| Formula | Symmetry | Case | Method | Remark | Electron band mass [m_0] |
|---|---|---|---|---|---|
| potassium cadmium aluminum fluoride (KCd₂AlF₈) | P2/m | - | DFT-r2SCAN | - | 0.56 |
| La₃TiO₄Cl₅ | Pnma | - | DFT-r2SCAN | - | 2.90 |
| Ge2H4O2SSe | Pc | - | DFT-PBEsol | - | 0.68 |
| Zn₃GeF₈ | Cm | - | DFT-r2SCAN | - | 1.10 |
| C₃H₉Br₂IS | C2/c | - | BEEF-vdW | doubtful | 3.66 |
| AlNbO4 | C2/m | - | DFT-r2SCAN | - | 2.10 |
| Ca3BrCl5 | Amm2 | - | DFT-r2SCAN | - | 0.99 |
| LaBi3O4Br4 | Amm2 | - | r2SCAN+rVV10 | - | 0.33 |
| C12H12CrO6 | R3 | at 1 GPa | rVV10 | doubtful: two programs disagree under rVV10 | 3.79 |
| lanthanum nickel oxide (La₉Ni₅O₁₉) | Fmm2 | - | r2SCAN+U | - | 1.20 |
| rubidium sodium technetium chloride (RbNaTcCl₆) | P3̄1c | - | r2SCAN+rVV10 | - | 19.00 |
| GaScB₂N₄ | I4̄m2 | - | DFT-PBEsol | - | 0.22 |